First-principles data

1. NbTaHfC$_2$ (space group Imm2, #44), +2% biaxial strain in the (001) plane: DFT-PBEsol lowest optical-branch frequency at the BZ center (negative for an imaginary mode) 120.2 cm-1
2. Cd4S3Te (space group Cmmm): PET-MAD-S 1.6 (machine-learned potential) lowest optical-branch frequency at the BZ center (negative for an imaginary mode) 20.39 cm-1